Computed values

r2SCAN meta-GGA predicts that InSbSeTe₂ (C2) (on the lattice of BiSbSeTe2) (remark: doubtful: so small a gap may close between the k-points) has a calculated band-gap energy of 0.09 eV.
HSE06 hybrid DFT gives Gd2H4S (R-3m) a calculated band-gap energy of 2.04 eV.
HSE06 hybrid DFT gives the (100) surface of Pb4AsI5 (C2/m) (9.6 Å film) a calculated band-gap energy of 1.40 eV.
HSE06 hybrid DFT gives MnPaTiO6 (C2/c) a calculated band-gap energy of 2.49 eV.